DFT results

r²SCAN+rVV10 predicts that Bi1 In1 [P4/nmm] has a formation enthalpy of -0.03 eV/atom.